Simulation summary

HSE06 run on KTlMn₂Cl₆ (C2/c) finished: calculated band gap = 5.41 eV
HSE06 run on LiCa₃Mg₅P₅S (P3m1) finished: calculated band gap = 2.11 eV
r2SCAN run on Mo₃CrB₄ (Imm2) finished: calculated band gap = 0.00 eV
HSE06 run on ordered CdSe₀.₅Te₀.₅ (P3m1), +3% (112̄0) biaxial strain finished: calculated band gap = 0.73 eV
HSE06 run on Rh₄Pt₅, (110)-oriented slab, approximately 12 Å thick, {100} in cubic notation, with palladium replacing the outermost platinum finished: calculated band gap = 0.00 eV
r2SCAN run on Cs₂Al₂As₂O₇ (Imm2) finished: calculated band gap = 4.07 eV
r2SCAN run on BaVO₃(IO₃) (P1) finished: calculated band gap = 2.99 eV
r2SCAN run on LaMgAl (Imma) finished: calculated band gap = 0.00 eV